Simulation summary

When monoclinic Cr2Fe3Ni4 in C2/m, monoclinic is calculated with PBEsol (remark: doubtful), the cell volume (Z = 2) is 191.9 Å³.
When Cs3Sc2Sb3 in C2/m is calculated with r²SCAN, the unit cell volume (Z = 2) is 674.1 Å³.
We ran r2SCAN+rVV10 on monoclinic KNaAu2O4 in P2/m, monoclinic and found that its unit cell volume is 116.7 Å³, its number of atoms in the cell is 8 and its volume per atom is 14.59 Å³.
When RbK2OCl in P4/mbm is calculated with SevenNet-l3i5 (machine-learned potential), the unit cell volume (10 atoms) is 295.4 Å³ and the volume per atom is 29.54 Å³.